Computed values

| crystal | space group | case | theory | remark | result |
|---|---|---|---|---|---|
| Au2Pt | I4/mmm | - | r2SCAN | - | L* (CIELAB colour) 82; color coordinate a* 2; b* 5; C* 5 |
| NbScMg2O6 | R3 | conduction-band electrons | HSE06+SOC | - | thermoelectric power (TEP) at room temperature with doping of 1e+18 per cubic centimetre -763 μV K⁻¹; thermoelectric power (TEP) at room temperature with doping of 1e+19 per cubic centimetre -565 μV K⁻¹; thermoelectric power (TEP) at room temperature with doping of 1e+20 per cubic centimetre -369 μV K⁻¹; thermoelectric power (TEP) at room temperature with doping of 1e+21 per cubic centimetre -185 μV K⁻¹ |
| RaBPO5 | P3221 | - | r2SCAN | - | electron effective mass 0.44 mₑ |
| YLa7O12 | Pm | at a pressure of 12 GPa | PET-OMAD-S (machine-learned potential) | - | atomic volume 13.9 Å³/atom |
| Ni3Ge(111)/hexagonal BN(0001) interface | - | - | r2SCAN+rVV10 | this method failed a lab check: work of separation | work of separation (WoS) 0.51 J/m² |
| Sn3Ru2La3 | C2/m | - | r2SCAN | - | mean Bader effective charge QB of La 1.31 e; mean Bader effective charge QB of Ru -1.04 e; mean Bader effective charge QB of Sn -0.62 e |
| ZnV4GeC2 | P-6m2 | - | r2SCAN | - | atomic volume 11.8 Å³/atom |
| Bi3VO7 | P-1 | - | r2SCAN | - | elastic constant C45 -0.7 GPa; elastic constant C46 5.1 GPa; elastic constant C56 4.4 GPa |
| Co4SmB | P6/mmm | - | r2SCAN | - | spectral width of the hyperbolic regime 0.00 eV; average interband contribution to Im(ε) in the 800–2500 nm range 47 |
| Cd2PbBaF8 | I-4m2 | - | r2SCAN | - | hull distance 45 meV per atom; E_coh per atom 4.06 eV per atom; density 6.41 g/cm³; formation energy with SOC -2.854 eV per atom |
| InAu2Ti2 | P4/mbm | - | r2SCAN | - | elastic constant C11 186 GPa; elastic constant C12 105 GPa; elastic constant C13 101 GPa; elastic constant C33 177 GPa; elastic constant C44 65.5 GPa; elastic constant C66 57.6 GPa |
| La13Sc3 | Amm2 | - | r2SCAN | - | magnetic moment 0.00 μB per atom |